Calculated properties

Q: What does r2SCAN meta-GGA give for MnMoNb2 (space group Pmma)?
A: The electrons per atom (filled shells, Nb 4d) is 4.2, the band centre from the Fermi level (filled shells, Nb 4d) is -2.30 eV, the electrons per atom (filled shells, Mo 4d) is 5.3, the band centre from the Fermi level (filled shells, Mo 4d) is -2.18 eV, the electrons per atom (filled shells, Mn 3d) is 5.7 and the band centre from the Fermi level (filled shells, Mn 3d) is -2.20 eV.

Task: estimate the r2SCAN+rVV10 result for P63/mmc Tb(0001) on Pmmn CrSBr(001).
Answer: shortest distance across 2.93 Å and interface dipole -2.11 eV

Task: estimate the r2SCAN meta-GGA result for Mg3Ni (space group Pnma).
Answer: unscreened plasma energy of free electrons 4.80 eV, least unscreened plasma energy over polarisations 4.13 eV, lowest plasmon 11.35 eV, plasmonic quality −ε1/ε2 at 633 nm 0.61, sunlight absorbed by an opaque piece 26 % and daylight through a 10 nm film 20 %

Q: What does r2SCAN meta-GGA give for In4PdY (space group Cmcm)?
A: The electrons per atom (filled shells, In 5p) is 2.1 and the band centre from the Fermi level (filled shells, In 5p) is -3.37 eV.